Simulation summary

Formula & Symmetry & Method & Result \\
\hline
TiW & Imma & GGA-PBEsol & electron-phonon mass enhancement parameter λ 0.587; mean free path of electrons at 300 K 3.808 nm \\
Cu$_{3}$F$_{12}$RhTl$_{2}$ & C2/m, no. 12 & r2SCAN+U & 6s-projected electron count per Tl site in the occupied bands 1.9; mean energy of the filled thallium 6s states measured from the valence band edge -2.79 eV; 6p-projected electron count per Tl site in the occupied bands 0.3; mean energy of the filled thallium 6p states measured from the valence band edge -3.43 eV; 3d-projected electron count per Cu site in the occupied bands 9.1; mean energy of the filled copper 3d states measured from the valence band edge -3.31 eV \\